Calculated properties

## monoclinic Rh1 Sc3 Si3 in C2/m
r²SCAN results
interband contribution to ε2 at 0.5 eV: 61
interband contribution to ε2 at 0.75 eV: 41
interband contribution to ε2 at 1 eV: 29
interband contribution to ε2 at 1.25 eV: 19
interband contribution to ε2 at 1.5 eV: 15
interband contribution to ε2 at 2 eV: 14

## Sr2FeGe2O7 in P21212
r2SCAN+U results
ΔEf: -2.42 eV/atom

## trigonal Ba3 Ca1 O9 Pb2 in P-3m1
PBEsol results
density of states N(E) averaged over approximately EF ± 0.4 eV: 0.841 states/eV per atom

## tetragonal Bi1 Co2 Ga1 Nb2 in I-42d
r2SCAN shifted to the HSE06 gap results
computed optical absorption onset relative to Eg: 0.33 eV
direct absorption edge (α = 10 μm⁻¹): 1.88 eV
589 nm absorption coefficient due to k-conserving transitions: 31 per μm
ideal solar conversion efficiency of a 0.5 micron thick PV cell without phonon-assisted absorption: 24.3 %

## orthorhombic indium orthotantalate in Pbcn
r²SCAN results
ΔEf: -2.53 eV/atom

## SrPtSn in P213
PBEsol results
density of states N(E) averaged over approximately EF ± 0.4 eV: 0.408 states/eV per atom

## trigonal As4 Ga1 In3(11-20) slab in P3m1, 10.5 Å film
PBEsol+D3(BJ) results
CBM depth below vacuum: 4.21 eV

## orthorhombic Au1 Cu3 in Pmm2
revTPSS results
reflectance at 589 nm: 68.27 %
refractive index n (λ = 589 nm): 1.623
extinction coefficient at 589 nm: 3.685
refractive index n (λ = 193 nm): 1.222
extinction coefficient at 193 nm: 1.410

## monoclinic C3 Hf2 Zr2 in C2/m
r²SCAN results
electron-phonon resistivity at 300 K: 24.0 μΩ·cm

## monoclinic Al2 As4 Ba2 Ca1 in C2/m, point defect V(As), site 4i at 0.47 0 0.25
r2SCAN+rVV10 with HSE06 band edges results
remark: further charges may be stable
(+1/0) donor level above the valence band: 0.82 eV
(+1/0) donor level below the conduction band: 0.02 eV

## hexagonal Co1 Ga1 Ta1 in P-62m
r²SCAN results
4p orbital population per Ga atom (occupied states): 2.5
Ga 4p-band center vs. EF (occupied states): -3.95 eV

## monoclinic O8 Pb1 Si2 Sn1 in C2/m
r2SCAN+rVV10 results
reciprocal of the direction-averaged inverse hole effective mass: 1.437 m_0

## tetragonal Cu2 Rb2 S4 Ti1 in P4_2/mcm
r²SCAN results
F_vib including zero-point energy at 50 K: 33 meV atom⁻¹
F_vib including zero-point energy at 100 K: 29 meV atom⁻¹
F_vib including zero-point energy at 200 K: 8 meV atom⁻¹
F_vib including zero-point energy at 298 K: -23 meV atom⁻¹
F_vib including zero-point energy at 600 K: -159 meV atom⁻¹
F_vib including zero-point energy at 1000 K: -399 meV atom⁻¹

## trigonal Ag1 I1 O6 Sr1 in P312
r²SCAN results
ΔEf: -0.96 eV/atom

## tetragonal Co1 Er2 Ga8 in P4/mmm
r²SCAN results
elastic constant C11: 171 GPa
elastic constant C12: 45.2 GPa
elastic constant C13: 49.3 GPa
elastic constant C33: 168 GPa
elastic constant C44: 48.9 GPa
elastic constant C66: 48.0 GPa

## orthorhombic Cu1 Ni3 O4 in Cmmm
HSE06 results
computed band gap: 2.47 eV